Computed values

formula	space group	method	CIELAB lightness L*	redness (a*)	CIELAB b*	chroma C*
tetragonal lanthanum manganese carbide LaMn2C2	I4/mmm	r²SCAN	74	3	11	11
orthorhombic Mg2CuZn2 intermetallic	Cmc21	r²SCAN	90	-1	1	1
orthorhombic calcium mercury antimonide Ca2HgSb	Amm2	r2SCAN+rVV10	73	-6	4	7
tetragonal MgNiCu4Zn2 intermetallic	P4/mmm	r²SCAN	85	0.00	9	9